First-principles data

compound	space group	case	theory	remark	result
SnMnCaO4	Imma	-	r2SCAN+U	-	electron effective mass me* along the a direction 0.33 mₑ; effective mass of electrons along the crystallographic c axis 0.39 mₑ; me* along b 0.45 mₑ
CuPt-ordered AlGaAs2	-	-	DD-r2SCANH with spin-orbit coupling	-	calculated energy band gap 1.78 eV
C8H9NO6	Pc	-	r2SCAN+rVV10	-	EFG Vzz (N) 2.03 ×10²¹ V/m²; N-site field-gradient asymmetry parameter 0.92; unsigned quadrupole coupling constant (QCC) of N 1.00 MHz; position of the highest-frequency peak in the nitrogen NQR spectrum 0.982 MHz
Y2Pd3ZnSn4	P-4m2	-	DFT (r2SCAN)	-	optical reflectivity R at 450 nm 48 %; optical reflectivity R at 550 nm 51 %; optical reflectivity R at 633 nm 52 %; optical reflectivity R at 650 nm 52 %
BiCo2Mn4	Cmcm	-	DFT (r2SCAN)	-	r²SCAN-calculated μ_0M_s 0.00 T
Al4GeS7	Pmn2_1	valence-band holes	r2SCAN+SOC	-	Seebeck coefficient α for a doping density of 1e+18/cm³ at 600 K 766 uV/K; Seebeck coefficient α for a doping density of 1e+19/cm³ at 600 K 568 uV/K; Seebeck coefficient α for a doping density of 1e+20/cm³ at 600 K 369 uV/K; Seebeck coefficient α for a doping density of 1e+21/cm³ at 600 K 167 uV/K
A-site-ordered perovskite V4Pd3CaO12(211) surface	-	top layer O, then CaV (out of CaPdV2), O, O and O	DFT (r2SCAN)	-	work function φ 4.88 eV
ThCdBa2S5	Cmc2_1	-	r2SCAN+rVV10	-	calculated lowest direct bandgap including spin-orbit interaction 2.18 eV
PdSe	P42/mbc	interstitial H, in the growth that favours it most	r2SCAN with HSE06 band edges	-	E_f(q = +1, EF = E_VBM) 0.00 eV; E_f(q = 0, EF = E_VBM) 0.91 eV
Al2AgLiTe2Se2	C2	-	DFT (PBEsol)	-	cell volume per atom 26.1 Å3/atom
GaCsP(100) surface	Immm	film thickness 5.8 Å	DFT (r2SCAN)	doubtful: the run may have ended in a false, metastable or unconverged electronic or spin state	average DOS within approximately ±0.2 eV of the Fermi level 0.825 states/eV per atom
I-42d MgGeP2 (001) on F-43m CdS (100)	-	-	hybrid DFT (HSE06)	not checked against measurements	valence band offset of MgGeP2 with respect to CdS 0.48 eV; conduction band offset of MgGeP2 with respect to CdS 0.45 eV